Simulation summary

compound	symmetry	case	theory	remark	result
interface between TiAl₃ and CdSe(0001)	-	-	r2SCAN with HSE06 band edges	this method failed its lab check	n-type Schottky barrier -0.68 eV; p-type Schottky barrier 2.10 eV
WRu₃	Pmmn	-	r2SCAN meta-GGA	-	principal component of the electric field gradient at the tungsten site -5.67 ×10²¹ V/m²; W-site field-gradient asymmetry parameter 0.86
HgPb₃Se₃Te	R3m	-	GGA-PBEsol	doubtful	relative permittivity εr (electronic contribution, averaged over directions) 16.09; n∞ (orientational average) 4.011
Ti4GaAl5	P4/m	-	r2SCAN meta-GGA	metallic, and in good metals electrons carry most of the heat	bulk/shear modulus ratio 1.38; longitudinal sound velocity 7.51 km s⁻¹; vt 4.55 km s⁻¹; average sound speed v_avg 5.03 km s⁻¹; characteristic Debye temperature Θ 598 K; κL,min 1.5 W/(m·K)
Ba₉Pt₂Au₄	P3̄c1	-	r2SCAN meta-GGA	-	formation enthalpy -0.7 eV/atom
HfIrZnAl	F4̄3m	-	r2SCAN meta-GGA	-	electron density-of-states effective mass 2.1 m₀; NC (300 K) 7.4e+19 cm^-3; energy separation to the next conduction band 1.37 eV; mh 0.61 m₀; valence band DOS mass 3.7 m₀; VB effective density of states at 300 K 1.8e+20 cm^-3
AlVMoO₇	Pnma	(4 1 0) slab, outermost layer O, subsurface O and 2 O	r2SCAN meta-GGA	-	direction-averaged surface stress (tensile positive) 0.7 N/m
Cs2Na2ThO4	C2/m	-	r2SCAN meta-GGA	-	rigidity modulus 20.7 GPa; tensile modulus 53.1 GPa; Poisson's ratio ν 0.29; density 5.39 g/cm3; bulk modulus of elasticity 38.1 GPa; AU 2.6